First-principles data

DFT (r2SCAN) predicts that B2CuIr2 (space group #139) has a magnitude of the B quadrupole coupling constant of 1.29 MHz and a position of the highest-frequency peak in the boron NQR spectrum of 0.643 MHz.
r2SCAN+rVV10 predicts that BiCl8CsZn2 (space group #148) has a magnitude of the Bi quadrupole coupling constant of 4.68 MHz, a position of the highest-frequency peak in the bismuth NQR spectrum of 0.780 MHz, a Vzz(Zn) of -5.13 ×10²¹ V/m², an asymmetry parameter of the electric field gradient at Zn of 0.00, a magnitude of the Zn quadrupole coupling constant of 15.1 MHz and a position of the highest-frequency peak in the zinc NQR spectrum of 4.54 MHz.
r2SCAN+rVV10 gives C12H18ClIrO (space group #2) a magnitude of the Cl quadrupole coupling constant of 42.2 MHz and a position of the highest-frequency peak in the chlorine NQR spectrum of 21.1 MHz.
DFT (r2SCAN) predicts that EuGd2O4 (space group #227) has a magnitude of the Gd quadrupole coupling constant of 446 MHz, a position of the highest-frequency peak in the gadolinium NQR spectrum of 223 MHz, a Vzz(O) of -0.70 ×10²¹ V/m², an asymmetry parameter of the electric field gradient at O of 0.03, a magnitude of the O quadrupole coupling constant of 0.436 MHz and a position of the highest-frequency peak in the oxygen NQR spectrum of 0.131 MHz.